According to r2SCAN+rVV10, Nb2SeS2 in P-1 has a highest magnetic moment on any atom of 1.04 Bohr magnetons, a saturation magnetic polarisation J_s of 0.00 T, a magnitude of the spin polarisation of the Fermi-level density of states of 0.00 % and an energy change from FM to the most stable non-FM ordering of -23 meV per magnetic atom.
At the r2SCAN level, K3LuB24 in Amm2, no. 38 shows a lutetium 5d density of states at the Fermi energy per eV per lutetium atom of 0.025, a lutetium 4f density of states at the Fermi energy per eV per lutetium atom of 0.00 and a boron 2p density of states at the Fermi energy per eV per boron atom of 0.10.
According to r2SCAN+rVV10, Rb2Cu2ThTe4 in C2/m, no. 12 has an E(VB) − E(VB−1) of 0.20 eV.
At the r2SCAN level, Y2CuGa3 in P3m1 shows an elastic stiffness constant C11 of 169 GPa, an elastic stiffness constant C12 of 53.1 GPa, an elastic stiffness constant C13 of 53.1 GPa, an elastic stiffness constant C33 of 108 GPa, an elastic stiffness constant C44 of 74.4 GPa and an elastic stiffness constant C14 of 2.5 GPa.
At the r2SCAN with spin–orbit coupling level, AgAlSiTe4 in I-4, no. 82 shows a thermoelectric power of the undoped crystal at 600 K of -168 uV/K and a thermoelectric power of the undoped crystal at 900 K of -158 uV/K.
At the r2SCAN level, PdCrO2 in R-3m, no. 166 shows a K_0 of 191 GPa.
According to dielectric-dependent PBE0, a-Al0.8Sn0.2O1.6 on 4H-SiC (remark: a learned potential made the glass) has a calculated band gap of the dielectric of 5.485 eV.
At the PBEsol level, Pb3ZnSe2Te2 in Amm2, no. 38 shows a K_0 of 40 GPa.
At the r2SCAN with spin–orbit coupling level, wurtz-stannite Ag2CdSiS4 shows a spin splitting of the valence band of 1 meV, a VB spin-splitting coefficient α of 0.07 eV Å and an energy separation of the spin-split conduction bands of 0.00 meV.
According to r2SCAN with HSE06 band edges, a Lu5Si3 contact on silicon(001), with interfacial As (remark: this method failed its lab check) has an n-type SBH of 0.24 eV and a p-type SBH of 0.88 eV.
At the r2SCAN level, the complex formed by a F atom occupying an O lattice site and a N atom occupying an O lattice site in hafnon (hafnium(IV) silicate) shows a ΔE relative to the closest pair (lowest found, q = 0, d = 4.91 Å) of 0.39 eV.
According to r2SCAN, cobalt monosilicide in P2_1/c, no. 14 has an Im ε_inter at ħω = 3 eV of 13 and an Im ε_inter at ħω = 5 eV of 12.
At the r2SCAN with HSE06 band edges level, an O atom occupying an As lattice site in ordered Ga0.25Al0.75As in P-43m, no. 215 (in the growth that favours it most) shows a formation energy with the Fermi level at midgap of 2.61 eV.
According to PBEsol, Be3CdS4 in P-43m, no. 215 (on the lattice of Be3ZnS4) has a K_0 of 114 GPa.
At the r2SCAN level, scandium monocarbide in Pnma, no. 62 shows a ΔH_f of -0.6 eV per atom.
At the r2SCAN level, Sc12MgCo6 in Im-3, no. 204 shows a d_NN(Co–Co) of 2.15 Å, a minimum scandium–cobalt bond distance d_min of 2.47 Å and a minimum scandium–magnesium bond distance d_min of 3.24 Å.